Simulation summary

| Compound | Space group | System | Method | Remark | Result |
|---|---|---|---|---|---|
| Al12CoFe | Amm2, #38 | - | r²SCAN | - | resistivity times mean free path along worst axis 26.1 ×10⁻¹⁶ Ω m² |
| Y2CoMoO6 | R-3 | - | vdW-DF-cx | not the ground state | largest spin moment on one atom 1.723 μB |
| Pb2Si | I-4m2 | - | r²SCAN | - | volume 33.7 Å³ per atom |
| Na3LaMn3O15As3 | P6_3/m, #176 | - | r2SCAN+SOC | - | magnetic anisotropy constant -0.18 MJ/m³; magnetic anisotropy energy -0.12 meV per magnetic atom; spin magnetisation 0.42 T |
| C7H11N3O4 | P21 | - | r2SCAN+rVV10 | - | electron mass (along b) 9.1 m_e; electron mass (normal to the bc plane) 11 m_e |
| Ni3MnFe2O8 | Imma | - | HSE | - | theoretical least direct gap 2.76 eV; density 5.49 g/cm³; energy above competing phases 12 meV/atom |
| SrSn2Sb | P4/mmm | - | r2SCAN+rVV10 | - | interband ε2 (3 eV) 7.0; interband ε2 (5 eV) 5.1 |
| Fm-3m ThP(100) on R-3m RbLuO2(0001) | - | - | r2SCAN+rVV10 | this method failed a lab check: work of separation | work of separation 0.264 J/m² |
| SnTi2 | P6_3/mmc, #194 | - | r2SCAN+SOC | The undoped crystal's own electrons and holes change the coefficient by 10 μV/K or more up to 10²¹ per cm³ at 300 K, up to 10²¹ at 600 K and up to 10²¹ at 900 K, and the second set's often at heavier doping and lower temperature too. Those values hang on the overlap, and on giving electrons and holes the same relaxation time. HSE06 gives these bands no gap | undoped conductivity over relaxation time (a, 300 K) 23 ×10¹⁸ per Ω m s; undoped conductivity over relaxation time (a, 600 K) 35 ×10¹⁸ per Ω m s; undoped conductivity over relaxation time (a, 900 K) 49 ×10¹⁸ per Ω m s; undoped conductivity over relaxation time (c, 300 K) 80 ×10¹⁸ per Ω m s; undoped conductivity over relaxation time (c, 600 K) 120 ×10¹⁸ per Ω m s; undoped conductivity over relaxation time (c, 900 K) 150 ×10¹⁸ per Ω m s |
| Pb2B2O5 | P1, #1 | O-site C, on the 1a site, fractional coordinates 0.9, 0.43, 0.41 | HSE | further charges may be stable | transition level above valence band (0/-2) 2.56 eV; transition level below conduction band (0/-2) 1.21 eV |
| Ca3AgO4 | Cmmm | - | HSE | - | theoretical least direct gap 1.47 eV |
| ZnNi2La2 | Immm, #71 | - | r²SCAN | metallic, and in good metals electrons carry most of the heat | electronic thermal conductivity by Wiedemann Franz at 300 K 9.3 W/(m K); bulk over shear modulus 3.85; longitudinal sound speed 3.65 km/s; transverse sound speed 1.60 km/s; mean sound speed 1.81 km/s; Debye temperature 197 K; minimum lattice thermal conductivity 0.51 W/(m K) |
| Pnma SrNbO3(010) on Pm-3m LaCd(100) | - | - | r2SCAN+rVV10 | - | work of separation 2.89 J/m²; shortest distance across 2.66 Å; contact potential -1.07 eV |
| Na3Cl | P4/mmm, #123 | - | r2SCAN+rVV10 | elastically unstable | density 1.50 g/cm³ |
| SnLa3O3 | C2/m, #12 | - | HSE | - | theoretical band gap 0.00 eV |
| Al12Ga6Ag | R-3, #148 | - | r²SCAN | - | unscreened plasma energy of free electrons 6.50 eV; least unscreened plasma energy over polarisations 6.10 eV; lowest plasmon 14.72 eV; plasmonic quality −ε1/ε2 at 633 nm 1.8; sunlight absorbed by an opaque piece 12 %; daylight through a 10 nm film 9 % |